Calculations on Fe4Pd6ZnAg (I4/mmm) with v2-sregTM yield a total magnetic moment per atom of 1.15 μB per atom.

Calculations on NiSnSbO₆ (C2/c) with r²SCAN+U yield an elastic stiffness constant C44 of 79.0 GPa, an elastic stiffness constant C55 of 68.5 GPa, an elastic stiffness constant C66 of 71.5 GPa, an elastic stiffness constant C15 of 53.6 GPa, an elastic stiffness constant C25 of 6.3 GPa and an elastic stiffness constant C35 of 20.4 GPa.

With DFT-r2SCAN, we obtain for Sr₃YRhO₆ (R-3c) a band-gap shift per unit pressure of 14.9 meV/GPa, a calculated volume deformation potential of the band gap aV of -1.74 eV, a calculated volume deformation potential of the minimum direct band gap of -1.93 eV and a bulk modulus B of 117 GPa.

With r²SCAN+rVV10 with HSE06 band edges, we obtain for N_Se in Cs₂CdSn₃Se₈ (P2₁2₁2₁) (4a site at (0.02, 0.11, 0.74)) (remark: further charges may be stable) a no. of unpaired e⁻ (charge 0) of 1 and a no. of unpaired e⁻ (charge -1) of 0.00.